PET-OMat-S (machine-learned potential) predicts that WP2 [P-6m2] has a volume of the unit cell of 50.44 Å³ and a number of atoms in the cell of 3.

r2SCAN+rVV10 predicts that ScCBr [C2/m] has a volume of the unit cell of 221.5 Å³ and a number of atoms in the cell of 12.

r2SCANh gives Cd3Se2S [Cc] a volume of the unit cell of 661.0 Å³ and a number of formula units Z of 4.

r²SCAN gives the Ti-W-Co compound Ti2WCo9 [P-3m1] a volume of the unit cell of 136.8 Å³, a number of formula units Z of 1 and a volume per atom of 11.40 Å³.

r²SCAN gives zinc platinum oxide (ZnPtO2) [Pm] a volume of the unit cell (12 atoms) of 144.5 Å³.

r2SCAN+rVV10 gives potassium thallium copper chloride (KTl3CuCl5) [Amm2] a volume of the unit cell (40 atoms) of 1031 Å³.

r²SCAN gives Cu3Se2Br [Cc] a volume of the unit cell of 507.6 Å³ and a number of formula units Z of 4.

r²SCAN predicts that Sr2LaTi2O7 [I4mm] has a volume of the unit cell of 312.5 Å³ and a number of atoms in the cell of 24.

r²SCAN gives Ti5Nb5Ge6 [Cm] a volume of the unit cell of 518.4 Å³ and a number of atoms in the cell of 32.

r²SCAN gives aluminum tin fluoride (Al2Sn3F12) [P-3m1] a volume of the unit cell (Z = 2) of 461.0 Å³ and a volume per atom of 13.56 Å³.

PET-MAD-S 1.6 (machine-learned potential) predicts that strontium lithium fluoride (SrLi6F8) [R-3] has a volume of the unit cell (hexagonal axes, Z = 3) of 472.0 Å³ and a volume per atom of 10.49 Å³.

r2SCAN+D3(BJ) predicts that Ta2AgCl12 [P-1] has a volume of the unit cell (15 atoms) of 379.6 Å³.

MACE-MPA-0 (machine-learned potential) predicts that titanium tantalum ruthenium oxide (Ti2TaRuO8) [Immm] has a volume of the unit cell of 267.8 Å³ and a number of formula units Z of 2.

r²SCAN gives barium palladium silicide (Ba4Pd2Si21) [Ama2] a volume of the unit cell of 2247 Å³ and a number of formula units Z of 4.

PBE+D3 predicts that elemental cadmium [R-3m] has a volume of the unit cell (hexagonal axes, 3 atoms) of 70.14 Å³ and a volume per atom of 23.38 Å³.

PET-MAD-S 1.6 (machine-learned potential) gives Sr2Ca2Mg2P2BiSb [Cm] a volume of the unit cell of 578.1 Å³ and a number of atoms in the cell of 20.

SevenNet-l3i5 (machine-learned potential) predicts that the V-Cr-Al compound V3Cr2Al [P4/mmm] has a volume of the unit cell (Z = 1) of 78.95 Å³.

r²SCAN gives nickel zirconium nitride (NiZrN2) [R-3m] a volume of the unit cell (hexagonal axes, Z = 3) of 127.6 Å³.

MACE-MPA-0 (machine-learned potential) predicts that TiAu6Sn [C2/m] (remark: doubtful: it relaxed to a cell whose proportions differ from the given one's by over 8%) has a volume of the unit cell of 298.9 Å³ and a number of formula units Z of 2.

EAM (force field) gives NiCu [C2/m] a volume of the unit cell of 45.30 Å³, a number of atoms in the cell of 4 and a volume per atom of 11.32 Å³.

r²SCAN predicts that Y16Si11Te [P-4] has a volume of the unit cell of 687.1 Å³ and a number of atoms in the cell of 28.

HSEsol predicts that ruthenium nickel silicide (RuNiSi2) [P4mm] has a volume of the unit cell (Z = 1) of 47.52 Å³.

PBEsol gives the Y-Sn compound YSn3 [P4/mmm] a volume of the unit cell of 100.1 Å³ and a number of atoms in the cell of 4.

PBE gives PtCoGeSi [Pmn21] a volume of the unit cell of 115.5 Å³, a number of atoms in the cell of 8 and a volume per atom of 14.43 Å³.

HSE06+D3 gives AlAsSiS [P3m1] a volume of the unit cell of 91.52 Å³ and a number of atoms in the cell of 4.

PBE gives Zr4CN3 [Pm-3m] a volume of the unit cell of 99.31 Å³ and a number of atoms in the cell of 8.

PBE gives lanthanum zinc tin carbide (La6ZnSnC2) [P4/mmm] a volume of the unit cell (Z = 1) of 284.9 Å³ and a volume per atom of 28.49 Å³.

r²SCAN predicts that cristobalite-type boron arsenate [I-4] has a volume of the unit cell (12 atoms) of 137.2 Å³.

PBE gives antifluorite dimagnesium germanide a volume of the unit cell (12 atoms) of 264.8 Å³ and a volume per atom of 22.07 Å³.

LDA gives Ga3AsSb2 [I-4m2] a volume of the unit cell of 310.8 Å³ and a number of formula units Z of 2.

r2SCAN+D4 gives ordered In0.5Ga1.5AsN [Pm] a volume of the unit cell (8 atoms) of 138.3 Å³.

PBEsol gives zirconium hafnium oxide (ZrHf3O8) [C222] a volume of the unit cell of 336.6 Å³ and a number of formula units Z of 2.